DFT results

[r2SCAN] UPdSn (P6/mmm): cell volume = 123.3 Å³, number of formula units Z = 2
[PET-OMat-S (machine-learned potential)] SnSi5C3Ge3 (Pm): conventional cell volume = 187.4 Å³, number of atoms in the cell = 12
[PBE+D3] ordered In0.5Ga0.5Se (P63mc): volume of the conventional unit cell (8 atoms) = 221.1 Å³
[PBEsol] Mg4Se3O5 (R3): volume of the unit cell (hexagonal axes) = 495.9 Å³, number of formula units Z = 3
[RPBE] Al4ZnMgO8 (F-43m): volume of the unit cell = 557.6 Å³, number of formula units Z = 4
[PBEsol] AlMgTlI2Br4 (C2): conventional cell volume (Z = 2) = 595.0 Å³, volume per atom = 33.05 Å³
[r2SCAN+D3(BJ)] AgRh3 (Cmmm): unit-cell volume = 114.2 Å³, number of formula units Z = 2
[SevenNet-0 (machine-learned potential)] Al4InN2P3 (R3m): volume of the unit cell (hexagonal axes, Z = 3) = 523.4 Å³
[r2SCAN] Ni7ZnAg2Ca2 (Pm): cell volume = 168.9 Å³, number of formula units Z = 1
[HSE06+D3] Mg2In2Se4S (P-3m1): unit cell volume (9 atoms) = 214.0 Å³, volume per atom = 23.78 Å³
[r2SCAN+D4] ThNBr (P4/nmm): conventional cell volume = 128.8 Å³, number of atoms in the cell = 6
[HSE06] LiO2 (Cccm): cell volume = 149.3 Å³, number of atoms in the cell = 12
[r2SCAN-L] AlAgRhTi (I-4m2): unit cell volume (Z = 2) = 123.4 Å³
[SCAN+rVV10] Hg3BeTe4 (I-42m): unit cell volume = 486.0 Å³, number of formula units Z = 2, volume per atom = 30.37 Å³
[HSE06] SbAs3Te6 (P21/m): volume of the unit cell (20 atoms) = 643.8 Å³
[PBE] Ru2SrGeB (F222): volume of the conventional unit cell (Z = 8) = 732.0 Å³